Calculated properties

Compound  Space group  Case  Method  Remark  Result  experiment
ordered Hf₀.₂₅Zr₀.₅Ti₀.₂₅O₂  C2/m  neutral titanium-on-zirconium antisite (Ti(Zr)), calculated in a cell of 36 atoms  DD-r2SCANH  -  theoretical largest Eg near the Fermi energy 4.790 eV; theoretical gap between the highest occupied and lowest unoccupied levels 4.790 eV  -
LaRu₂(100) on top of MgTe(112̄0)  -  -  r2SCAN+rVV10  -  smallest cross-interface atomic separation 2.66 Å; interface dipole (ID) -0.681 eV  -
O₁₂PoRb₂Te₃  R3̄m  -  DFT (r2SCAN)  -  formation energy relative to the convex hull 0.0 meV atom⁻¹; atomization energy per atom 3.78 eV per atom; D_calc 5.58 g/cm³; energy of formation including the spin-orbit interaction -1.247 eV per atom  -
MnTaTe4  C2/m  -  r2SCAN+rVV10  -  magnitude of the spin contribution to the manganese magnetic moment in the presence of SOC 3.92 μB; magnitude of the spin contribution to the tantalum magnetic moment in the presence of SOC 0.36 μB; total spin moment (SOC included) 4.09 μB per formula unit  -
CaS₄Sb₂  P1  neutral calcium-on-antimony antisite (Ca(Sb)) (site 2 of 4), 28-atom cell, chemical potentials of the pure elements  DFT (PBEsol)  doubtful  ΔEf -3.3 eV  -
F₂O₆P₂Ti  P3̄m1  -0.75% (0001) biaxial strain  SevenNet-l3i5+D3(BJ) (machine-learned potential)  -  lowest zone-center optical phonon frequency (negative if imaginary) -68.66 cm⁻¹  -
CdCsDySe₃  Cmcm  calculated at 600 K  r2SCAN+rVV10  -  lattice thermal conductivity along the a axis within a single 100 nm grain 0.83 W m-1 K-1; lattice thermal conductivity κL of an individual 100 nm crystallite along the b axis 0.28 W m-1 K-1; lattice contribution to the thermal conductivity along c within one grain of size 100 nm 0.65 W m-1 K-1  -
Mn2FePt2Ni7  Cmmm  neutral Ni vacancy (next to 2 Fe, 2 Mn and 8 Ni), 24-atom cell, from the pure elements  DFT (r2SCAN)  -  ΔEf 2.1 eV  -
Ba2HoInSe5  Cmc21  -  r2SCAN+rVV10 and r2SCAN  -  elastic stiffness constant C44 20.5 GPa; elastic stiffness constant C55 34.2 GPa; elastic stiffness constant C66 26.0 GPa  -
TiO₂(112) [I4₁/amd]/CuBSe₂(101) heterojunction  -  -  r2SCAN+rVV10 with HSE06 band edges  -  hole barrier from TiO₂ into CuBSe₂ -3.02 eV; electron barrier from CuBSe₂ into TiO₂ -1.77 eV  -
Li₃NaSe₄Ti  P4̄3m  -  r2SCAN+rVV10  -  volume 25 Å³/atom  -
hexagonal Si₂V  -  -  hybrid DFT (HSE06)  -  ΔEf -0.5 eV per atom  formation enthalpy = -30 kcal/mol (298 K)
Ca₂YZn₃  P4/mmm  -  DFT (r2SCAN)  -  Ca 3d contribution to N(EF) in states per eV per Ca atom 0.54; Y 4d contribution to N(EF) in states per eV per Y atom 1.04; Zn 3d contribution to N(EF) in states per eV per Zn atom 0.008  -
CuLi₂S₄U  P2/m  -  DFT (r2SCAN)  -  spontaneous magnetization 0.079 T; degree of spin polarisation at the Fermi energy 96 %  -
AlAsCa  I4/mmm  -  DFT (r2SCAN)  doubtful: the cell is unstable against strain in DFT  elastic stiffness c11 72.48 GPa; elastic stiffness c12 67.57 GPa; elastic stiffness c13 28.53 GPa; elastic stiffness c33 99.36 GPa; elastic stiffness c44 33.16 GPa  -
Sc₅SiTe₅  C2/m  (101) surface  r2SCAN+rVV10  -  work function Φ 4.1 eV  -
ZnMn3O7·3H2O  R-3  -  r2SCAN+U+rVV10  without LO-TO splitting  highest phonon wavenumber at q = 0 (without LO–TO splitting) 3580 cm⁻¹  -
BaBr₈Fe₂Rb  P1̄  -  r2SCAN+U+rVV10  -  abs(CQ) for Ba 32.5 MHz; highest Ba NQR frequency 17.2 MHz; Fe-site Vzz 9.80 ×10²¹ V/m²; Fe-site field-gradient asymmetry parameter 0.29  -
D019 AlNi₃  -  -  DFT (r2SCAN)  -  ρλ product along the least favorable axis 26.6 ×10⁻¹⁶ Ω m²  -
Ni2RhPt5  Pbam  -  DFT (r2SCAN)  -  spontaneous magnetization 0.35 T; degree of spin polarisation at the Fermi energy -31 %  -
Nb₅S₂Se₂  C2/m  -  DFT (r2SCAN)  -  4d orbital population per Nb atom (occupied states) 4.3; occupied Nb 4d band center relative to the Fermi level -3.05 eV; 4p orbital population per Se atom (occupied states) 4.3; occupied Se 4p band center relative to the Fermi level -5.19 eV; 3p orbital population per S atom (occupied states) 4.3; occupied S 3p band center relative to the Fermi level -5.83 eV  -
Sr2MgZn7  P-4m2  -  DFT (r2SCAN)  -  ΔSC 0.21 meV; spread in the pairing gap Δ 26 %; London penetration length 43 nm; SC coherence length (ξ) 450 nm; γ (with electron-phonon mass enhancement) 19 mJ/(K² mol of formula units); D(EF) including both spins 0.50 per eV per atom  -
KLuGeSe3  P21/m  -  r2SCAN+rVV10  -  K-site Vzz -1.21 ×10²¹ V/m²; K-site field-gradient asymmetry parameter 0.19; abs(CQ) for K 1.77 MHz; highest K NQR frequency 0.891 MHz; Lu-site Vzz -0.98 ×10²¹ V/m²; Lu-site field-gradient asymmetry parameter 0.63  -
Ca₃GaGe₂  Pnma  -  DFT (r2SCAN)  -  Ca 3d contribution to N(EF) in states per eV per Ca atom 0.44; Ga 4s contribution to N(EF) in states per eV per Ga atom 0.032; Ga 4p contribution to N(EF) in states per eV per Ga atom 0.46; Ge 4s contribution to N(EF) in states per eV per Ge atom 0.012; Ge 4p contribution to N(EF) in states per eV per Ge atom 0.47  -